{"compound": "La₄RuCu₃", "space_group": "P4/mmm, tetragonal", "method": "r²SCAN", "unit cell volume [Å³]": 190.6, "number of formula units Z": 1, "volume per atom [Å³]": 23.82}
{"compound": "tetragonal strontium hafnate", "space_group": "I4/mcm, tetragonal", "method": "SevenNet-l3i5 (machine-learned potential)", "unit cell volume [Å³]": 278.4, "number of atoms in the cell": 20}
{"compound": "Y₄Te₄S", "space_group": "I4/m, tetragonal", "method": "r²SCAN", "unit cell volume (Z = 2) [Å³]": 542.3}
{"compound": "Sr2P2O2S3", "space_group": "C2/m", "method": "GGA-PBEsol", "unit cell volume [Å³]": 340.3, "number of formula units Z": 2}
{"compound": "Mg₂HfZn₆", "space_group": "P6/mmm, hexagonal", "method": "SevenNet-l3i5 (machine-learned potential)", "unit cell volume [Å³]": 153.1, "number of atoms in the cell": 9}
{"compound": "3C-silicon carbide", "method": "r²SCAN", "unit cell volume [Å³]": 83.06, "number of formula units Z": 4, "volume per atom [Å³]": 10.38}
{"compound": "Sb2PAs", "space_group": "P-4m2", "method": "GGA-PBE", "unit cell volume (Z = 1) [Å³]": 118.3}
{"compound": "strontium carbonate", "space_group": "R3m, rhombohedral", "method": "HSE", "unit cell volume (hexagonal axes) [Å³]": 196.6, "number of atoms in the cell": 15, "volume per atom [Å³]": 13.11}
{"compound": "TaIrSi", "space_group": "Pnma, orthorhombic", "method": "GGA-PBEsol", "unit cell volume (Z = 4) [Å³]": 174.5}
{"compound": "Pd₇In", "space_group": "I4/mmm, tetragonal", "method": "GFN1-xTB (tight binding)", "unit cell volume [Å³]": 254.4, "number of atoms in the cell": 16}
{"compound": "Cr₅Al", "space_group": "C2/m, monoclinic", "method": "BEEF-vdW", "unit cell volume [Å³]": 144.1, "number of formula units Z": 2}
{"compound": "SrHgSn", "space_group": "P63mc", "method": "r²SCAN", "unit cell volume (Z = 2) [Å³]": 175.8, "volume per atom [Å³]": 29.30}
{"compound": "Ni₂AsBr", "space_group": "P4̄m2, tetragonal", "method": "WC", "unit cell volume [Å³]": 71.21, "number of formula units Z": 1}
{"compound": "Rb3LaF6", "space_group": "P42/mcm", "method": "r²SCAN", "unit cell volume (Z = 2) [Å³]": 409.4}
{"compound": "MgTi₂SnO₆", "space_group": "R3̄, rhombohedral", "method": "r²SCAN", "unit cell volume (hexagonal axes) [Å³]": 801.6, "number of atoms in the cell": 60}
{"compound": "Ti₆S₇", "space_group": "Imm2, orthorhombic", "method": "r2SCAN+rVV10", "unit cell volume [Å³]": 402.0, "number of atoms in the cell": 26, "volume per atom [Å³]": 15.46}
{"compound": "SrBiSe₃", "space_group": "C2/m, monoclinic", "method": "r2SCAN+rVV10", "unit cell volume (Z = 4) [Å³]": 641.0}
{"compound": "RhNbO4", "space_group": "P2/c", "method": "r²SCAN", "unit cell volume [Å³]": 132.1, "number of atoms in the cell": 12, "volume per atom [Å³]": 11.01}
{"compound": "Ti3W2NiSi3", "space_group": "Amm2", "method": "GGA-PBE", "unit cell volume [Å³]": 261.9, "number of atoms in the cell": 18}
{"compound": "YScGaN₃", "space_group": "Cmmm, orthorhombic", "method": "GGA-PBEsol", "unit cell volume [Å³]": 285.9, "number of atoms in the cell": 24}
{"compound": "Na₂SiBrI₅", "space_group": "I4mm, tetragonal", "method": "LDA", "unit cell volume (18 atoms) [Å³]": 634.5}
{"compound": "ilmenite-type magnesium metastannate", "method": "HSE", "unit cell volume (hexagonal axes) [Å³]": 337.2, "number of atoms in the cell": 30, "volume per atom [Å³]": 11.24}
{"compound": "Sr₂CaSnTe₂Se₂", "space_group": "P2/m, monoclinic", "method": "WC", "unit cell volume [Å³]": 249.0, "number of formula units Z": 1}
{"compound": "Y₂OS₂", "space_group": "P2₁/c, monoclinic", "method": "HSE", "unit cell volume (Z = 4) [Å³]": 383.7}